YV6Sn2Ge4 (space group P6/mmm) by r2SCAN (remark: metallic, and in good metals electrons carry most of the heat) -> B/G 1.45, longitudinal sound velocity 6.27 km/s, shear-wave speed c<sub>s</sub> 3.76 km/s, average sound speed v<sub>avg</sub> 4.16 km/s, T<sub>Debye</sub> 488 K, minimum lattice thermal conductivity 1.2 W/m-K
MgTi4S8 (space group R-3m) by r2SCAN (remark: metallic, and in good metals electrons carry most of the heat) -> B/G 1.38, longitudinal sound velocity 5.71 km/s, shear-wave speed c<sub>s</sub> 3.46 km/s, average sound speed v<sub>avg</sub> 3.83 km/s, T<sub>Debye</sub> 425 K, minimum lattice thermal conductivity 0.98 W/m-K
TiPd5In2 (space group I4/mmm) by r2SCAN (remark: metallic, and in good metals electrons carry most of the heat) -> B/G 2.68, longitudinal sound velocity 4.76 km/s, shear-wave speed c<sub>s</sub> 2.38 km/s, average sound speed v<sub>avg</sub> 2.67 km/s, T<sub>Debye</sub> 315 K, minimum lattice thermal conductivity 0.83 W/m-K
Hf<sub>2</sub>BSe (space group R-3m) by r2SCAN (remark: metallic, and in good metals electrons carry most of the heat) -> B/G 1.37, longitudinal sound velocity 5.04 km/s, shear-wave speed c<sub>s</sub> 3.06 km/s, average sound speed v<sub>avg</sub> 3.39 km/s, T<sub>Debye</sub> 392 K, minimum lattice thermal conductivity 0.94 W/m-K
telluropalladinite (Pd<sub>9</sub>Te<sub>4</sub>) by r2SCAN (remark: metallic, and in good metals electrons carry most of the heat) -> B/G 3.71, longitudinal sound velocity 3.78 km/s, shear-wave speed c<sub>s</sub> 1.68 km/s, average sound speed v<sub>avg</sub> 1.90 km/s, T<sub>Debye</sub> 215 K, minimum lattice thermal conductivity 0.57 W/m-K
rock-salt magnesium selenide by r2SCAN -> B/G 1.42, longitudinal sound velocity 5.54 km/s, shear-wave speed c<sub>s</sub> 3.33 km/s, average sound speed v<sub>avg</sub> 3.69 km/s, T<sub>Debye</sub> 401 K, minimum lattice thermal conductivity 0.91 W/m-K
Sc<sub>5</sub>AgGa<sub>2</sub> (space group I4/mcm) by r2SCAN (remark: metallic, and in good metals electrons carry most of the heat) -> B/G 2.18, longitudinal sound velocity 5.13 km/s, shear-wave speed c<sub>s</sub> 2.74 km/s, average sound speed v<sub>avg</sub> 3.06 km/s, T<sub>Debye</sub> 329 K, minimum lattice thermal conductivity 0.77 W/m-K
LaPdCuZn (space group R3m) by r2SCAN (remark: metallic, and in good metals electrons carry most of the heat) -> B/G 2.87, longitudinal sound velocity 3.89 km/s, shear-wave speed c<sub>s</sub> 1.90 km/s, average sound speed v<sub>avg</sub> 2.13 km/s, T<sub>Debye</sub> 234 K, minimum lattice thermal conductivity 0.58 W/m-K
Zr2CoNiSb2 (space group I-42d) by r2SCAN (remark: metallic, and in good metals electrons carry most of the heat) -> B/G 1.84, longitudinal sound velocity 5.49 km/s, shear-wave speed c<sub>s</sub> 3.08 km/s, average sound speed v<sub>avg</sub> 3.43 km/s, T<sub>Debye</sub> 384 K, minimum lattice thermal conductivity 0.92 W/m-K
Sc4InSiN2 (space group P-6m2) by r2SCAN (remark: metallic, and in good metals electrons carry most of the heat) -> B/G 1.44, longitudinal sound velocity 7.14 km/s, shear-wave speed c<sub>s</sub> 4.29 km/s, average sound speed v<sub>avg</sub> 4.75 km/s, T<sub>Debye</sub> 560 K, minimum lattice thermal conductivity 1.4 W/m-K
ilmenite-type LiTaO3 (space group R-3) by r2SCAN -> B/G 2.34, longitudinal sound velocity 4.57 km/s, shear-wave speed c<sub>s</sub> 2.39 km/s, average sound speed v<sub>avg</sub> 2.67 km/s, T<sub>Debye</sub> 356 K, minimum lattice thermal conductivity 1.0 W/m-K [lab value: LiTaO3 (R3c): longitudinal speed of sound 6.2 km/s (single crystal), Debye temperature 452 K (single crystal, diffraction); LiTaO3 (trigonal, R3c): transverse speed of sound 3.514 km/s (298 K, Hill average of single-crystal elastic constants)]
MgZnNiTi<sub>3</sub>O<sub>9</sub> (space group P3) by r2SCAN+U -> B/G 2.34, longitudinal sound velocity 7.97 km/s, shear-wave speed c<sub>s</sub> 4.16 km/s, average sound speed v<sub>avg</sub> 4.66 km/s, T<sub>Debye</sub> 639 K, minimum lattice thermal conductivity 1.9 W/m-K